Computed values

Q: What does DFT (r2SCAN) give for V4FeRh4 (space group I4/mmm)?
A: The modulus of rigidity is 65.1 GPa, the E-modulus is 178 GPa, the ν is 0.37, the density ρ is 9.26 g/cm^3, the bulk modulus (K) is 224 GPa and the universal elastic anisotropy index is 1.8.

Task: estimate the r2SCAN+rVV10 shifted to the HSE06 gap result for rhombohedral Fr3AuS2 (space group R-3c, rhombohedral).
Answer: refractive index perpendicular to the c axis at 589 nm 2.01 and refractive index n in the crystallographic c direction at λ = 589 nm 2.27

Task: estimate the DFT (r2SCAN) result for monoclinic Tl3SbAs2Te6 (space group C2/m, monoclinic).
Answer: Debye temperature Θ_D from the average sound velocity 176.4 K

Task: estimate the r2SCAN+rVV10 result for trigonal PbGa2Cl2F6 (space group P-3m1, trigonal).
Answer: mean atomic volume 20.2 A^3/atom

Task: estimate the r2SCAN+U, with HSE06's ε∞ result for cryolite-type Na3TiF6.
Answer: highest Γ-point phonon frequency including LO–TO splitting 606 1/cm and Δn(0) 1.734

Task: estimate the v2-sregTM result for triclinic C48H20Cl4 (space group P-1, triclinic) (pressure: 4 GPa).
Answer: theoretical minimum direct energy gap 2.043 eV

Task: estimate the DFT (r2SCAN) result for cubic Pd3S4 (space group Fd-3m, cubic).
Answer: DOS at the Fermi level 0.28 per eV per atom

Q: What does DFT (LDA) give for monoclinic PdAuZn (space group Cm, monoclinic) (biaxial ε_∥ = -1.5%, (001) plane)?
A: The electronic density of states near the Fermi level (within about 0.2 eV) is 0.210 states/eV per atom, the strain energy E_s is 5.091 meV per atom and the average of the two in-plane principal stresses (tension taken as positive) is -3.831 GPa.

Q: What does DFT (r2SCAN) give for monoclinic ZnSnP4O12 (space group C2/c, monoclinic)?
A: The average atomic basin volume of zinc from Bader analysis is 9.0 Å³, the average atomic basin volume of tin from Bader analysis is 18.0 Å³, the average atomic basin volume of phosphorus from Bader analysis is 3.0 Å³ and the average atomic basin volume of oxygen from Bader analysis is 16.5 Å³.

Task: estimate the hybrid DFT (HSE06) result for tetragonal MoMnAl (space group I4mm, tetragonal).
Answer: wavenumber of the lowest-lying optical phonon at the Brillouin zone centre (negative if imaginary) 232.8 1/cm

Q: What does Boltzmann equation in the hybrid HSE06, with Se's mass set to 32.1 give for tetragonal ordered MgSe0.2S0.8 (space group I4/mmm, tetragonal) (temperature: 300, mass of: Se, mass: 32.1)?
A: The direction-averaged lattice thermal conductivity κ_lat at 300 K from the HSE06 phonon BTE with one element's atomic mass altered is 8.45 W/(m·K), the lattice thermal conductivity along the most conductive direction at 300 K from the Boltzmann transport equation (HSE06, atomic mass of one element changed) is 8.98 W/(m·K), the lowest directional κ_L at 300 K from the HSE06 phonon Boltzmann transport equation with one element's mass modified is 7.38 W/(m·K), the lattice thermal conductivity anisotropy ratio κ_max/κ_min at 300 K (BTE, HSE06, one element's mass changed) is 1.22, the HSE06-BTE mean phonon thermal conductivity κ_ph at 300 K with no isotope disorder and the mass of one element substituted is 8.61 W/(m·K) and the average phonon linewidth-to-frequency ratio at 300 K from the HSE06 Boltzmann transport equation with the mass of one element altered is 2.17 %.

Task: estimate the DFT (r2SCAN) result for barite-type BaCrO4.
Answer: minimum Cr–O interatomic distance 1.63 Å and minimum Ba–O interatomic distance 2.74 Å